{"formula": "Ti3CN2", "sg": "Immm", "case": "(011) surface, terminated by a half layer of Ti over N, Ti and C", "xc": "r2SCAN meta-GGA", "tensile surface stress averaged over directions [N/m]": -0.5}
{"formula": "AgSeF6", "sg": "P312", "xc": "r2SCAN meta-GGA", "volume [Å³ per atom]": 14.8}
{"formula": "TiSeS", "sg": "P-4m2", "case": "2 + 2 superlattice", "xc": "DFT-LDA", "density of states within about 0.4 eV of the Fermi level [states/eV per atom]": 0.299}
{"formula": "zinc selenite", "sg": "Pnma", "xc": "r2SCAN shifted to the HSE06 gap", "refractive index at long wavelengths": 2.03, "electronic permittivity": 4.11, "refractive index at 589 nm": 2.07, "birefringence at long wavelengths": 0.151, "birefringence at 589 nm": 0.161, "Abbe number": 36}